Calculated properties

r2SCAN predicts that Ca2SnMoO6 (No. 14) has a local magnetic moment on Mo of 1.07 μB.
r2SCAN gives CoPd2 (I4/mmm) a local magnetic moment on Co of 2.25 μB and a local magnetic moment on Pd of 0.31 μB.
r2SCAN predicts that Mg15Co (No. 187) has a local magnetic moment on Co of 1.89 μB.
r2SCAN gives ScCr2HfS6 (No. 146) a local magnetic moment on Sc of 0.05 μB and a local magnetic moment on Hf of 0.05 μB.
r²SCAN+U predicts that Ag3MnI2F6 (No. 12) has a local magnetic moment on Mn of 2.53 μB and a local magnetic moment on I of -0.06 μB.
r²SCAN+U predicts that CaCu3Mn3RuO12 (R-3) has a local magnetic moment on Cu of -0.62 μB, a local magnetic moment on Mn of 2.90 μB and a local magnetic moment on Ru of 1.32 μB.
r2SCAN gives CsNp(AsO4)2 (No. 147) a local magnetic moment on Np of 1.84 μB.
r2SCAN predicts that FePd4Au3 (No. 123) has a local magnetic moment on Fe of 3.57 μB and a local magnetic moment on Pd of 0.17 μB.
r2SCAN gives CaGaF6 (No. 225) a local magnetic moment on F of 0.16 μB.
r2SCAN gives MgNi14Cu (Amm2) a local magnetic moment on Mg of -0.03 μB.
r2SCAN predicts that Fe2Pd7Cu2 (No. 12) has a local magnetic moment on Fe of 3.46 μB and a local magnetic moment on Cu of 0.06 μB.
r²SCAN+rVV10 gives BaYbAsBr (No. 160) a local magnetic moment on Yb of 0.06 μB.
r2SCAN gives Mn3SiC (Cmcm) a local magnetic moment on Si of -0.15 μB and a local magnetic moment on C of -0.25 μB.
r2SCAN predicts that Ni3Ir (No. 194) has a local magnetic moment on Ni of 0.91 μB and a local magnetic moment on Ir of 0.93 μB.
r²SCAN+U predicts that RbLiNpCl6 (No. 163) has a local magnetic moment on Np of 2.88 μB.
r²SCAN+U predicts that BaCuHgF6 (No. 5) has a local magnetic moment on Cu of 0.79 μB.
r2SCAN predicts that KPuVO5 (C2/c) has a local magnetic moment on Pu of 3.44 μB and a local magnetic moment on V of 0.03 μB.
r²SCAN+U+rVV10 gives (NH4)2MnF6 (No. 186) a local magnetic moment on Mn of 2.50 μB.
r²SCAN+rVV10 gives Na2MnCrTe4 (P2/m) a local magnetic moment on Mn of 4.15 μB and a local magnetic moment on Cr of 3.18 μB.
r²SCAN+rVV10 predicts that KNaPuSe3 (P21/m) has a local magnetic moment on Pu of 4.19 μB.
r²SCAN+U+rVV10 gives RbScVBr6 (No. 163) a local magnetic moment on V of 2.58 μB.
r2SCAN gives Co6NiAs4 (No. 187) a local magnetic moment on Ni of -0.57 μB.
r2SCAN gives NiIrGe (No. 62) a local magnetic moment on Ni of 0.28 μB and a local magnetic moment on Ir of 0.09 μB.
r2SCAN predicts that Sc2NpPuO8 (No. 65) has a local magnetic moment on Np of 1.11 μB and a local magnetic moment on Pu of 3.43 μB.